Simulation summary

* TlBi₂NbO₆ (R3): r2SCAN meta-GGA E_f -1.74 eV atom⁻¹
* CsAgO (I4/mmm): r2SCAN+rVV10 second-order elastic constant C11 43.0 GPa, second-order elastic constant C12 18.7 GPa, second-order elastic constant C13 15.4 GPa, second-order elastic constant C33 55.2 GPa, second-order elastic constant C44 5.6 GPa, second-order elastic constant C66 12.8 GPa
* SrLa₂Se₄ (I-42d): r2SCAN+rVV10 E_f -2.38 eV atom⁻¹
* LaCuGa (C2/m): r2SCAN meta-GGA NN Ga–Ga separation 2.55 Å, d_NN(Cu–Ga) 2.57 Å, d_NN(La–Cu) 3.04 Å